Computed values

PBEsol+DMFT predicts that Cr5Ir (space group P4/mmm) (at 4 GPa) has an electronic specific heat coefficient of 18.984 mJ/(mol K²). PBEsol+DMFT predicts that Li2MoBr6 (space group R-3) has an electronic specific heat coefficient of 100.80 mJ/(mol K²). PBEsol+DMFT gives TaMo (space group Cmme) an electronic specific heat coefficient of 3.562 mJ/(mol K²). PBEsol+DMFT predicts that MoIr4Al3 (space group P4/mmm) has an electronic specific heat coefficient of 17.088 mJ/(mol K²). PBEsol+DMFT gives Sr3V2Se7 (space group I4/mmm) (at 1.5 GPa) an electronic specific heat coefficient of 56.80 mJ/(mol K²). PBEsol+DMFT predicts that Ba2CuSe3 (space group Immm) has an electronic specific heat coefficient of 1.962 mJ/(mol K²). PBEsol+DMFT predicts that Nb5Fe (space group P4/mmm) has an electronic specific heat coefficient of 20.466 mJ/(mol K²). PBEsol+DMFT gives W3VCN (space group Imm2) (-1.5% biaxial strain in the (010) plane) an electronic specific heat coefficient of 5.802 mJ/(mol K²). PBEsol+DMFT predicts that NbMn8Fe3 (space group P3m1) has an electronic specific heat coefficient of 51.97 mJ/(mol K²). PBEsol+DMFT predicts that Y3NiGa3Si2 (space group P-62m) has an electronic specific heat coefficient of 8.991 mJ/(mol K²). PBEsol+DMFT predicts that Hf6NiGa2 (space group P-62m) has an electronic specific heat coefficient of 23.256 mJ/(mol K²). PBEsol+DMFT gives CaRhFeAsP (space group Imm2) (+0.75% shear strain between [010] and [001]) an electronic specific heat coefficient of 8.115 mJ/(mol K²).